r2SCAN+rVV10 run on InGa2Bi2 [P4/mbm, #127] finished: closest Ga–Ga contact distance = 3.02 angstrom, closest Ga–Bi contact distance = 3.06 angstrom, closest In–Ga contact distance = 3.21 angstrom
r²SCAN run on Mg2Pb [Pnma] finished: closest Mg–Pb contact distance = 2.84 angstrom
r²SCAN run on LaOF (lanthanum oxide fluoride) [Pnma, #62] finished: closest La–O contact distance = 2.42 angstrom, closest La–F contact distance = 2.52 angstrom
r²SCAN run on TiNbAu4 [P4/mmm, #123] finished: closest Ti–Au contact distance = 2.80 angstrom, closest Nb–Au contact distance = 2.87 angstrom
r2SCAN+rVV10 run on SrCa2PbSe4 [P2/m, #10] finished: closest Ca–Se contact distance = 2.97 angstrom, closest Pb–Se contact distance = 3.08 angstrom, closest Sr–Se contact distance = 3.09 angstrom
r²SCAN run on Zr3Cu9Al2 [Immm, #71] finished: closest Cu–Cu contact distance = 2.36 angstrom, closest Cu–Al contact distance = 2.42 angstrom, closest Zr–Cu contact distance = 2.80 angstrom
r2SCAN+rVV10 run on C17H16BrClN2Pt [P-1] finished: closest H–C contact distance = 1.08 angstrom, closest N–C contact distance = 1.34 angstrom, closest C–C contact distance = 1.36 angstrom, closest C–Br contact distance = 1.90 angstrom, closest Pt–C contact distance = 2.08 angstrom, closest Pt–Cl contact distance = 2.38 angstrom
r²SCAN run on ε-titanium(II) hydride [I4/mmm, #139] finished: closest Ti–H contact distance = 1.91 angstrom
r²SCAN run on CaEuCu2As2 [P-3m1, #164] finished: closest Cu–As contact distance = 2.41 angstrom, closest Ca–As contact distance = 3.12 angstrom, closest Eu–Cu contact distance = 3.18 angstrom
r2SCAN+rVV10 run on CsRa2I5 [Immm, #71] finished: closest Ra–I contact distance = 3.40 angstrom, closest Cs–I contact distance = 4.21 angstrom
r2SCAN+rVV10 run on C12H14N2O [P2_1, #4] finished: closest H–O contact distance = 0.99 angstrom, closest C–H contact distance = 1.08 angstrom, closest C–N contact distance = 1.32 angstrom, closest C–C contact distance = 1.37 angstrom
r²SCAN run on Ca2Ni3Si2 [Pmma, #51] finished: closest Ni–Si contact distance = 2.25 angstrom, closest Ca–Ni contact distance = 2.76 angstrom, closest Ca–Si contact distance = 3.08 angstrom
r2SCAN+rVV10 run on CdGe3Br8 [R-3m, #166] finished: closest Cd–Br contact distance = 2.79 angstrom, closest Ge–Br contact distance = 2.81 angstrom
r2SCAN+rVV10 run on C18H28MnN6O2S2 [P-1] finished: closest H–O contact distance = 0.98 angstrom, closest H–C contact distance = 1.08 angstrom, closest N–C contact distance = 1.18 angstrom, closest C–S contact distance = 1.63 angstrom, closest N–Mn contact distance = 2.15 angstrom
r²SCAN run on LiSmO2 [P2_1/c, #14] finished: closest Li–O contact distance = 1.88 angstrom, closest Sm–O contact distance = 2.34 angstrom
r²SCAN run on Zr10MoBi5 [I422, #97] finished: closest Mo–Bi contact distance = 2.85 angstrom, closest Zr–Zr contact distance = 2.85 angstrom, closest Zr–Mo contact distance = 2.93 angstrom, closest Zr–Bi contact distance = 3.00 angstrom